Simulation summary

| crystal | symmetry | system | functional | result |
|---|---|---|---|---|
| KSrNb2O6 | P4/mmm, No. 123 | spin-orbit: if heavy | r2SCAN | logarithmic mean energy of the phonons that couple in r2SCAN, with any correction for spin-orbit coupling 37.8 meV; product of λ and the phonons' mean square energy in r2SCAN, with any correction for spin-orbit coupling 533 meV² |
| NaAgCu2Cl4 | I-42m, No. 121 | - | r2SCAN | quadrupole coupling size (Cl) 13.6 MHz; highest NQR line (Cl) 6.90 MHz |